DFT (r2SCAN) predicts that barium iron iridium oxide (Ba2FeIr3O12) (R-3m) has an abs(m_spin) on Fe (SOC) of 2.43 Bohr magnetons and an abs(m_spin) on Ir (SOC) of 0.45 Bohr magnetons.
r²SCAN+rVV10 gives C9H10N2S2 (P-1) an energy separation between the two highest valence bands of 0.16 eV.
DFT-PBEsol gives Ta5VPdAu (Pmm2) (3 + 3 superlattice) a magnetization M of 0.13 Bohr magnetons per atom.
r²SCAN+U predicts that LiCa3FeO6 (R-3c) has a hole effective mass in the ab plane of 4.0 m₀ and a hole mass parallel to the c-axis of 2.3 m₀.
r²SCAN + spin-orbit coupling gives La9Sb16Br3 (P63/m) a spin-splitting energy ΔE (VB) of 0.00 meV, a valence-band spin-splitting coefficient α of 0.00 eV Å, a conduction-electron spin splitting of 0.00 meV and a conduction-band spin-splitting coefficient α of 0.00 eV Å.
DFT (r2SCAN) gives filled skutterudite YFe4P12 a real part of the dielectric constant at a wavelength of 633 nm of 23 and an imaginary part of the relative permittivity at 633 nm of 15.
DFT (r2SCAN) predicts that intermetallic MgTaMn4 (F-43m) has an average manganese spin moment with its induced spin polarisation included of 2.23 Bohr magnetons.
vdW-DF2 predicts that BaSrAg4Pd2 (Amm2) (1 + 1 superlattice) (remark: doubtful: it includes the strain energy of another functional's geometry) has a ΔH_f of -0.41 eV/atom.
r²SCAN+U predicts that potassium vanadium oxide (KVO3) (Pbcm) has a G of 12 GPa and a modulus of elasticity of 31 GPa.
r²SCAN+D3 gives Rh2Pt3Bi2Sb4 (P-3m1) a B_0 of 99 GPa.
r²SCAN with HSE06 band edges predicts that Mo5Si3 on Si(111), with segregated Bi (remark: this method failed its lab check) has a barrier height Φ_Bn of 0.52 eV and a barrier height Φ_Bp of 0.60 eV.
DFT (r2SCAN) predicts that sodium gallium germanide (Na5GaGe2) (P21/m) has a calculated E_g^dir of 0.86 eV.
DFT (r2SCAN) gives calcium molybdenum oxide (Ca3MoO6) (R-3) (at 300 K) a 100 × F_cubic/F_harmonic at classical thermal displacements of 16, a Γ_4ph as a percentage of Γ_total for heat-carrying phonons of 3 and a percentage contribution of tunneling to thermal conductivity of 8.
hybrid DFT (HSE06) predicts that lithium substituting for strontium in strontium calcium bismuth nitride (SrCa2BiN) (P4/mmm) has a (0/-) level relative to the valence band maximum of 0.00 eV and a (0/-) level's depth below the conduction band minimum of 0.83 eV.
r²SCAN+U predicts that CuMnRuO6 (C2/c) has a DOS at the Fermi level of 0.13 per eV per atom.
DFT (r2SCAN) gives bismuth indium oxide (Bi3In5O12) (Ia-3d) a mean atomic volume of 14.5 Å^3/atom.
r²SCAN+U and HSE06 predicts that cobalt ruthenium fluoride (CoRuF6) (R-3) has an electronic part of the relative permittivity (ε_el) of 2.86, an ε_0 − ε_∞ of 2.64, a refractive index of 1.69, a birefringence of 0.035, a R (below E_g) of 0.066 and a high-frequency polarizability α_∞ of 9.09 Å³ per formula unit.
PET-MAD-S 1.6 (machine-learned potential) predicts that KSrHgBi (F-43m) has a longitudinal acoustic velocity (polycrystalline average) of 2.641 km s⁻¹, a shear sound speed (polycrystalline) of 1.548 km s⁻¹ and a θ_D from the mean sound velocity of 156.2 K.
DFT (r2SCAN) predicts that intermetallic La2Ni3ZnSn4 (P-4m2) has a per-atom electron population of the occupied La(5d) states of 2.3, a La 5d-band center vs. E_F (occupied states) of -2.38 eV, a per-atom electron population of the occupied La(4f) states of 0.2, a La 4f-band center vs. E_F (occupied states) of -1.54 eV, a per-atom electron population of the occupied Ni(3d) states of 8.9 and a Ni 3d-band center vs. E_F (occupied states) of -1.71 eV.
DFT (r2SCAN) gives intermetallic SrNi2Ir3 (P6/mmm) an unscreened Drude plasma energy of 4.83 eV, a lowest bare plasma energy over all polarisations of 4.19 eV, a lowest plasmon frequency of 13.92 eV, a localized surface plasmon resonance quality factor −ε_1/ε_2 at 633 nm of 0.28, a solar absorptance of an opaque sample of 29 % and a daylight transmittance of a 10 nm film of 14 %.
r²SCAN+rVV10 gives intermetallic Ca6RhPt (Amm2) a mean atoms-in-molecules (AIM) basin volume for Ca of 21.5 Å^3, a mean atoms-in-molecules (AIM) basin volume for Rh of 55.4 Å^3 and a mean atoms-in-molecules (AIM) basin volume for Pt of 54.4 Å^3.
DFT (r2SCAN) predicts that potassium indium telluride (KInTe) (Cmcm) has a mean atomic volume of 37.0 Å^3/atom.
r²SCAN+rVV10 predicts that glassy Si0.535N0.465:H (14 at.% H, 2.864 g/cc) (remark: a learned potential made the glass) has an optical relative permittivity ε_opt of 6.27 and a static permittivity ε_s of 10.2.
r²SCAN + spin-orbit coupling gives ordered Ba0.5Ca0.5Te (R-3m) an intrinsic electrical conductivity divided by the relaxation time at 900 K of 0.00046 ×10¹⁸ per Ω m s.